Computed values

We ran HSE06 on Zn₂PtBa (R-3m) and found that its average DOS within approximately ±0.2 eV of the Fermi level is 0.483 states/eV per atom, its average band velocity magnitude at E_F is 5.584 10⁵ m/s, its VRH shear modulus G is 16.81 GPa, its isotropic Young's modulus in the Voigt–Reuss–Hill (VRH) scheme is 45.84 GPa, its elastic stiffness c11 is 122.5 GPa and its elastic stiffness c12 is 59.42 GPa. We ran r²SCAN with spin–orbit coupling on Rh₃YSi₂ (Imma) (remark: The undoped crystal's own electrons and holes change the coefficient by 10 μV/K or more up to 10²¹ per cm³ at 300 K, up to 10²¹ at 600 K and up to 10²¹ at 900 K, and the second set's often at heavier doping and lower temperature too. Those values hang on the overlap, and on giving electrons and holes the same relaxation time) and found that its σ/τ at zero doping and T = 300 K is 150 ×10¹⁸ per Ω m s, its σ/τ at zero doping and T = 600 K is 150 ×10¹⁸ per Ω m s and its σ/τ at zero doping and T = 900 K is 150 ×10¹⁸ per Ω m s. When Zr2Al (P63/mmc) (on the lattice of Ti2Al) is calculated with PET-MAD-S 1.6 (machine-learned potential), the minimum optical phonon frequency ω_min at the Γ point (imaginary modes negative) is 81.59 cm^-1. When InGaSb2 (Pmc21) is calculated with PBEsol, the mean atomic volume is 31.5 Å3/atom. We ran r²SCAN+rVV10 on the tetragonal AgAlSe₂ (103)/tetragonal CuGaTe₂ (103) interface (remark: not checked against measurements) and found that its VBM of AgAlSe₂ relative to CuGaTe₂ is -1.21 eV and its CBM of AgAlSe₂ relative to CuGaTe₂ is -0.05 eV. We ran PBE0 on a substitutional Mg impurity at the Ga site neighboring a substitutional Cl impurity at the O site in beta-Ga₂O₃ and found that its donor level (1+/0) above E_v is 0.87 eV. When Tc₂ZnSr₃O₉ (P-3m1) is calculated with r2SCAN, the mean atomic volume is 12.3 Å3/atom. We ran r2SCAN on BiIn₂Au₈ (P-1) and found that its volume-specific absorption cross-section σ_abs/V of a small sphere in H₂O (400–700 nm) is 17 μm²/μm³ and its volume-specific absorption cross-section σ_abs/V of a small sphere in H₂O (700–1350 nm) is 2.7 μm²/μm³. In the lab, unstrained Zn2SiO4 (willemite, R-3) shows a band gap of 5.4 eV. When Zn₂SiO₄-V ((001) in-plane biaxial strain of -3%) is calculated with HSE06, the calculated energy band gap is 4.28 eV. We ran strained cells' levels (r²SCAN, without spin-orbit coupling) on GaZnAgS₃ (C222) (temperature: 300, bands: hse06, carriers: holes, doping: 19) and found that its valence-band deformation potential is 2.0 eV. We ran HSE06 on pyrite-type PdF₂ and found that its electronic contribution to the dielectric constant is 3.54, its n is 1.88, its optical anisotropy Δn is 0.000, its reflectance R (hν < E_g) is 0.093 and its electronic polarizability α_e is 4.14 Å³ per formula unit. We ran r2SCAN on Au₄CdK₂S₄ (Ibam) and found that its average on-site force constant of K is 24 N/m, its average on-site force constant of Cd is 77 N/m, its average on-site force constant of Au is 120 N/m and its average on-site force constant of S is 150 N/m.